Calculated properties

[rev-vdW-DF2] Sn2GeSi7 in No. 160: volume of the conventional unit cell (hexagonal axes) = 709.1 Å³, number of formula units Z = 3, volume per atom = 23.64 Å³
[SCAN+rVV10] VCu2Zn in P4/mmm: volume of the conventional unit cell (Z = 1) = 48.44 Å³
[PBEsol] Sc5PtIn4 in P4/mmm: volume of the conventional unit cell = 208.2 Å³, number of formula units Z = 1, volume per atom = 20.82 Å³
[r²SCAN] Ba2Ag5Al5 in No. 38: volume of the conventional unit cell = 530.9 Å³, number of atoms in the cell = 24
[r²SCAN] Sc5Ta2B12 in P2/m: volume of the conventional unit cell (38 atoms) = 393.3 Å³
[MACE-MPA-0 (machine-learned potential)] PbTiAs2O8 in C2/m: volume of the conventional unit cell (24 atoms) = 355.0 Å³
[r²SCAN] Mg6In5Ga in No. 65: volume of the conventional unit cell (24 atoms) = 527.8 Å³
[PET-MAD-S 1.6 (machine-learned potential)] La12Pb3Al in P4/mmm: volume of the conventional unit cell (16 atoms) = 526.3 Å³, volume per atom = 32.89 Å³
[PBE] Li2CoSn2 in No. 141: volume of the conventional unit cell = 367.6 Å³, number of formula units Z = 4
[r²SCAN] LaHfCoSi in No. 11: volume of the conventional unit cell = 654.4 Å³, number of formula units Z = 8
[PET-OMAD-S (machine-learned potential)] half-Heusler MgNiSb: volume of the conventional unit cell = 217.3 Å³, number of atoms in the cell = 12
[LDA] wurtzite lithium bromide: volume of the conventional unit cell (4 atoms) = 91.91 Å³
[r²SCAN] LiCoPt2 in No. 123: volume of the conventional unit cell = 53.84 Å³, number of formula units Z = 1
[PBEsol] ordered Ge0.25Sn0.75O2 in No. 149: volume of the conventional unit cell (24 atoms) = 529.9 Å³
[r2SCAN+rVV10] PN4H8Cl in Pbcn: volume of the conventional unit cell (56 atoms) = 546.6 Å³
[r2SCAN+rVV10] KNi2Te3 in No. 164: volume of the conventional unit cell (Z = 2) = 325.9 Å³
[MACE-MPA-0 (machine-learned potential)] BaBi2In2O7 in No. 155: volume of the conventional unit cell (hexagonal axes, Z = 3) = 796.0 Å³
[SCAN+rVV10] InGa2P2Bi in No. 8: volume of the conventional unit cell (Z = 2) = 300.3 Å³
[HSEsol] Sc5Sn3 in No. 193: volume of the conventional unit cell = 362.7 Å³, number of formula units Z = 2
[PBEsol] Zn8B12O25 in P-43m: volume of the conventional unit cell = 407.3 Å³, number of formula units Z = 1
[SCC-DFTB (tight binding)] body-centered cubic metallic silver: volume of the conventional unit cell (2 atoms) = 38.54 Å³
[vdW-DF2] NaBaScWO6 in F-43m: volume of the conventional unit cell = 557.6 Å³, number of formula units Z = 4
[PET-OMAD-S (machine-learned potential)] TaZr2CGe2 in No. 156: volume of the conventional unit cell = 112.9 Å³, number of atoms in the cell = 6
[optB88-vdW] indium trifluoride in No. 167: volume of the conventional unit cell (hexagonal axes) = 332.7 Å³, number of atoms in the cell = 24, volume per atom = 13.86 Å³
[TPSS] Rb2KAlF6 in No. 225: volume of the conventional unit cell = 684.5 Å³, number of atoms in the cell = 40
[mBEEF] MoNi3Co2 in No. 187: volume of the conventional unit cell = 68.83 Å³, number of formula units Z = 1
[r²SCAN] Ca2ZnN2 in I4/mmm: volume of the conventional unit cell = 159.5 Å³, number of atoms in the cell = 10
[PBEsol] Ca3MgAg2 in P4/mmm: volume of the conventional unit cell = 157.1 Å³, number of atoms in the cell = 6
[r²SCAN] Mo4Ru6CoNi in No. 8: volume of the conventional unit cell = 329.3 Å³, number of atoms in the cell = 24, volume per atom = 13.72 Å³
[PBE] YCr6Ge6 in No. 191: volume of the conventional unit cell (Z = 1) = 187.8 Å³, volume per atom = 14.45 Å³
[r2SCAN+rVV10] AuRuTe4 in No. 10: volume of the conventional unit cell (6 atoms) = 157.4 Å³, volume per atom = 26.24 Å³
[r²SCAN] MgGaAlGe in No. 6: volume of the conventional unit cell (Z = 1) = 73.92 Å³